{"compound": "Au2 Ba1 Se4 Si1", "space_group": "I222", "system": "T = 600 K", "method": "r2SCAN+rVV10", "median heat-carrier speed in the least thermally conductive direction [km s⁻¹]": 0.81, "median relaxation time of heat-carrying phonons along the lowest-κ direction [ps]": 5.0}